We ran SevenNet-0 (machine-learned potential) on CaAg (Pm-3m, #221) and found that its volume of the conventional unit cell (2 atoms) is 51.49 Å³.

When SrIrAlO<sub>6</sub> (P-31c, #163) is calculated with SevenNet-0 (machine-learned potential), the unit cell volume is 243.4 Å³ and the number of atoms in the cell is 18.

We ran r²SCAN on Y<sub>2</sub>Pd<sub>6</sub>B (R-3m, #166) and found that its cell volume V (hexagonal axes, 27 atoms) is 436.9 Å³.

We ran r²SCAN on Ti<sub>4</sub>VN<sub>5</sub> (C2/m, #12) and found that its unit-cell volume (Z = 2) is 188.0 Å³.

We ran SevenNet-0 (machine-learned potential) on Y<sub>3</sub>Ni<sub>2</sub>AuAl<sub>3</sub> (P-62m, #189) and found that its unit cell volume is 172.6 Å³ and its number of atoms in the cell is 9.

When bismuth antimonate (BiSbO<sub>4</sub>) (Cmmm, #65) is calculated with PET-MAD-S 1.6 (machine-learned potential), the volume of the unit cell (Z = 2) is 171.9 Å³ and the volume per atom is 14.32 Å³.

When Ti3Al (P63/mmc) is calculated with GGA-PBEsol, the unit cell volume is 129.1 Å³ and the number of atoms in the cell is 8.

We ran GGA-PBEsol on W<sub>3</sub>Ta (Pmm2, #25) and found that its unit cell volume (8 atoms) is 131.2 Å³.

We ran GGA-PBEsol on InPbTe<sub>2</sub> (P4/mmm, #123) and found that its volume of the conventional unit cell (Z = 1) is 125.2 Å³ and its volume per atom is 31.30 Å³.

We ran GGA-PBEsol on NbNi<sub>2</sub>Si<sub>2</sub> (I4/mmm, #139) and found that its conventional cell volume (Z = 2) is 126.6 Å³.

We ran GGA-PBE on ordered Na<sub>0.5</sub>Li<sub>0.5</sub>BaSb (Pmmn, #59) and found that its unit cell volume (12 atoms) is 406.9 Å³ and its volume per atom is 33.91 Å³.

We ran r2SCAN+rVV10 on Li<sub>2</sub>PuI<sub>6</sub> (P-31m, #162) and found that its unit cell volume is 321.3 Å³ and its number of atoms in the cell is 9.

We ran optB88-vdW on ordered Hf<sub>0.5</sub>Ti<sub>0.5</sub>O<sub>2</sub> (I4<sub>1</sub>/a, #88) and found that its unit cell volume is 259.1 Å³ and its number of atoms in the cell is 24.

We ran r²SCAN on Tb<sub>2</sub>Pd<sub>2</sub>In (Immm, #71) and found that its unit-cell volume is 220.6 Å³ and its number of atoms in the cell is 10.

When Na<sub>2</sub>ZnSiSe<sub>2</sub>S<sub>2</sub> (C2, #5) is calculated with GGA-PBEsol, the unit cell volume is 365.0 Å³ and the number of formula units Z is 2.

When In3Mo8O8 (P63/m) is calculated with r²SCAN, the unit-cell volume is 536.2 Å³ and the number of atoms in the cell is 38.

When Li<sub>2</sub>NiAl<sub>2</sub>O<sub>5</sub> (Cm, #8) is calculated with r²SCAN, the cell volume is 162.8 Å³ and the number of atoms in the cell is 20.

We ran r²SCAN on Sc<sub>2</sub>Zn<sub>3</sub>Si (Fmmm, #69) and found that its volume of the unit cell (Z = 8) is 803.8 Å³.

We ran r²SCAN on Ca<sub>2</sub>N<sub>2</sub>Br (C2/c, #15) and found that its volume of the unit cell (20 atoms) is 360.8 Å³.

We ran r²SCAN on Ni14CuGe (Amm2) and found that its unit-cell volume is 343.4 Å³ and its number of formula units Z is 2.

When TiFeCoSi (F-43m, #216) is calculated with GGA-PBEsol, the cell volume V is 180.9 Å³ and the number of formula units Z is 4.

When WMo<sub>2</sub>S<sub>2</sub>Se<sub>2</sub>Te<sub>2</sub> (P3m1, #156) is calculated with rVV10, the conventional cell volume is 404.9 Å³ and the number of formula units Z is 2.

When lanthanum iodide (LaI<sub>3</sub>) (Cmcm, #63) is calculated with optB86b-vdW, the unit cell volume is 616.1 Å³ and the number of atoms in the cell is 16.

We ran r²SCAN on LaBAs2 (I-42d) and found that its conventional cell volume is 324.8 Å³ and its number of formula units Z is 4.